DFT results

| crystal | space group | method | product of resistivity and electron mean free path along the least favourable axis [×10⁻¹⁶ Ω m²] |
|---|---|---|---|
| Sn6Ag4Ba | P-6m2 | DFT-r2SCAN | 20.8 |
| AgPd12Mg3 | P4/mmm | DFT-r2SCAN | 9.74 |
| Ga2PdYb | Cmcm | DFT-r2SCAN | 11.7 |
| Ga4CuCa5 | P4/mmm | DFT-r2SCAN | 17.8 |